Calculated properties

| Formula | Symmetry | Case | Functional | Remark | Result |
|---|---|---|---|---|---|
| Sc6Ir5Ag | #71 | - | r²SCAN | - | modulus of rigidity 54.5 GPa; Young modulus 147 GPa; Poisson's ratio 0.35; ρ 10.9 g/cm³; incompressibility K 161 GPa; universal anisotropy index A^U 2.0 |
| RbGaO2 | Pbca | temperature: 300 | Boltzmann equation in r2SCAN+rVV10 | - | average lattice thermal conductivity at 300 K from the Boltzmann transport equation with r2SCAN 1.29 W/mK; mode-averaged phonon linewidth normalized by frequency at 300 K in r2SCAN with van der Waals corrections 4.8 %; relative coherence contribution to the lattice thermal conductivity at 300 K (dispersion-corrected r2SCAN) 49 % |
| YNiSn | #157 | - | r2SCAN+rVV10+SOC | - | electronic density of states near the Fermi level (within about 0.4 eV) 0.417 states/eV per atom |
| Ni2In-type ytterbium(II) hydride | - | - | r²SCAN | - | absorption cross section per unit volume of a small sphere in water from 400 to 700 nm 25 μm²/μm³; absorption cross section per unit volume of a small sphere in water from 700 to 1350 nm 7.6 μm²/μm³ |
| La12OCl34 | #2 | - | an estimate of Ce³⁺'s light (r2SCAN+U ΔSCF and a learned potential's force constants) | - | Ce(III) luminescence Stokes shift (est.) 0.45 eV; estimated bandwidth of each component of the Ce³⁺ emission doublet at 300 K 275 meV |
| V2GaC | P63/mmc | - | r²SCAN | - | B0 189 GPa |
| Bi2Mg4O9 | #165 | Bi self-interstitial | r2SCAN with HSE06 band edges | further charges may be stable | trap level Et − Ev (+4/+3) 0.80 eV; trap depth Ec − Et (+4/+3) 2.04 eV; trap level Et − Ev (+3/+2) 1.77 eV; trap depth Ec − Et (+3/+2) 1.08 eV; trap level Et − Ev (+2/+1) 2.38 eV; trap depth Ec − Et (+2/+1) 0.47 eV |
| tetragonal perovskite barium metatitanate | - | Eu dopant on a Ba site | r2SCAN with HSE06 band edges | By its imaginary polar vibration the perfect crystal would distort at 0 K, and these numbers are for the undistorted form | zero-phonon line for hole capture in charge state 0 2.10 eV; E_rel (h⁺ capture at q = 0) 0.51 eV; photoluminescence peak energy for radiative recombination of a valence-band hole with the defect in charge state 0 1.60 eV |
| ZrTa14Nb | #65 | - | r²SCAN | - | bare Drude plasma energy 6.72 eV; unscreened plasma energy (minimum over polarisation directions) 5.98 eV; first (lowest) plasmon energy 21.38 eV; plasmonic figure of merit −ε′/ε″ at 633 nm 0.86; αs (opaque sample) 31 %; T_lum (film thickness 10 nm) 47 % |
| tetragonal InGaAs2(100) [zincblende (110)] on top of chalcopyrite copper indium telluride (001) | - | - | r2SCAN+rVV10 | - | work of interfacial separation 0.75 J m-2; minimum atom–atom distance between film and substrate 2.48 angstrom; interfacial dipole -0.82 eV |
| Zn(NH3)CO3 | #33 | N-on-O antisite defect, 4a (0.01, 0.11, 0.72) | r2SCAN+rVV10 with HSE06 band edges | - | number of unpaired electrons per defect of charge 0 1; number of unpaired electrons per defect of charge -1 0.00 |
| La3BO3N2 | Pnma | N vacancy, site 4c at 0.24 0.25 0.3 | r2SCAN with HSE06 band edges | further charges may be stable | zero-phonon line for hole capture in charge state +2 1.30 eV; ΔEb (classical, nonradiative hole capture, q = +2) 0.00 eV |